{"compound": "GaCo3Mo2", "space_group": "P63/mmc", "method": "r2SCAN+SOC", "magnetocrystalline anisotropy energy per unit volume [MJ/m³]": -2.01, "magnetic anisotropy ΔE [meV per magnetic atom]": -0.32, "μ₀M_spin [T]": 0.93}
{"compound": "Ti5Mn2Ga", "space_group": "I4/mmm", "method": "r2SCAN+SOC", "magnetocrystalline anisotropy energy per unit volume [MJ/m³]": 0.099, "magnetic anisotropy ΔE [meV per magnetic atom]": 0.025, "magnetocrystalline anisotropy field μ₀H_A [T]": 0.71, "magnetic hardness parameter √(K/(μ₀M_s²))": 1.00, "BH_max limit [kJ/m³]": 25, "μ₀M_spin [T]": 0.35}
{"compound": "RhNi6Fe", "space_group": "P4/mmm", "method": "r2SCAN+SOC", "magnetocrystalline anisotropy energy per unit volume [MJ/m³]": -0.79, "magnetic anisotropy ΔE [meV per magnetic atom]": -0.063, "μ₀M_spin [T]": 1.12}
{"compound": "RhBa3O6", "space_group": "C2/m", "method": "r2SCAN+SOC", "magnetocrystalline anisotropy energy per unit volume [MJ/m³]": 0.11, "magnetic anisotropy ΔE [meV per magnetic atom]": 0.12}
{"compound": "MnCaO2", "space_group": "R-3m", "method": "r2SCAN+SOC", "magnetocrystalline anisotropy energy per unit volume [MJ/m³]": 0.072, "magnetic anisotropy ΔE [meV per magnetic atom]": 0.022}
{"compound": "marinite lithium manganese sulfate", "method": "r2SCAN+SOC", "magnetocrystalline anisotropy energy per unit volume [MJ/m³]": 0.032, "magnetic anisotropy ΔE [meV per magnetic atom]": 0.031}
{"compound": "RuFe2Ti3", "space_group": "P4/mmm", "method": "r2SCAN+SOC", "magnetocrystalline anisotropy energy per unit volume [MJ/m³]": -0.10, "magnetic anisotropy ΔE [meV per magnetic atom]": -0.017}
{"compound": "Fe8VHf3", "space_group": "R3m", "method": "r2SCAN+SOC", "magnetocrystalline anisotropy energy per unit volume [MJ/m³]": 0.98, "magnetic anisotropy ΔE [meV per magnetic atom]": 0.11, "magnetocrystalline anisotropy field μ₀H_A [T]": 2.6, "magnetic hardness parameter √(K/(μ₀M_s²))": 1.17, "BH_max limit [kJ/m³]": 179, "μ₀M_spin [T]": 0.95}
{"compound": "Mn2FePt5", "space_group": "Cmmm", "method": "r2SCAN+SOC", "magnetocrystalline anisotropy energy per unit volume [MJ/m³]": 6.96, "magnetic anisotropy ΔE [meV per magnetic atom]": 1.7, "magnetocrystalline anisotropy field μ₀H_A [T]": 39, "magnetic hardness parameter √(K/(μ₀M_s²))": 6.54, "BH_max limit [kJ/m³]": 41, "μ₀M_spin [T]": 0.45}
{"compound": "IrNi3", "space_group": "I4/mmm", "method": "r2SCAN+SOC", "magnetocrystalline anisotropy energy per unit volume [MJ/m³]": 16.5, "magnetic anisotropy ΔE [meV per magnetic atom]": 1.2, "magnetocrystalline anisotropy field μ₀H_A [T]": 54, "magnetic hardness parameter √(K/(μ₀M_s²))": 5.88, "BH_max limit [kJ/m³]": 120, "μ₀M_spin [T]": 0.78}
{"compound": "Pt5Ni", "space_group": "C2/m", "method": "r2SCAN+SOC", "magnetocrystalline anisotropy energy per unit volume [MJ/m³]": 0.80, "magnetic anisotropy ΔE [meV per magnetic atom]": 0.44, "magnetocrystalline anisotropy field μ₀H_A [T]": 5.5, "magnetic hardness parameter √(K/(μ₀M_s²))": 2.73, "BH_max limit [kJ/m³]": 27, "μ₀M_spin [T]": 0.37}
{"compound": "Au5Fe", "space_group": "P-62m", "method": "r2SCAN+SOC", "magnetocrystalline anisotropy energy per unit volume [MJ/m³]": -3.19, "magnetic anisotropy ΔE [meV per magnetic atom]": -2.0, "μ₀M_spin [T]": 0.39}
{"compound": "IrRhFeW", "space_group": "I-4m2", "method": "r2SCAN+SOC", "magnetocrystalline anisotropy energy per unit volume [MJ/m³]": 2.64, "magnetic anisotropy ΔE [meV per magnetic atom]": 0.92, "magnetocrystalline anisotropy field μ₀H_A [T]": 11, "magnetic hardness parameter √(K/(μ₀M_s²))": 3.12, "BH_max limit [kJ/m³]": 68, "μ₀M_spin [T]": 0.58}
{"compound": "Fe9Ti2La", "space_group": "R-3m", "method": "r2SCAN+SOC", "magnetocrystalline anisotropy energy per unit volume [MJ/m³]": 0.60, "magnetic anisotropy ΔE [meV per magnetic atom]": 0.058, "magnetocrystalline anisotropy field μ₀H_A [T]": 1.2, "magnetic hardness parameter √(K/(μ₀M_s²))": 0.71, "BH_max limit [kJ/m³]": 298, "μ₀M_spin [T]": 1.22}
{"compound": "Pt12FeMn3", "space_group": "P4/mmm", "method": "r2SCAN+SOC", "magnetocrystalline anisotropy energy per unit volume [MJ/m³]": -0.28, "magnetic anisotropy ΔE [meV per magnetic atom]": -0.10, "μ₀M_spin [T]": 0.92}
{"compound": "SnNb2Ti", "space_group": "P42/mmc", "method": "r2SCAN+SOC", "magnetocrystalline anisotropy energy per unit volume [MJ/m³]": -0.082, "magnetic anisotropy ΔE [meV per magnetic atom]": -0.038, "μ₀M_spin [T]": 0.20}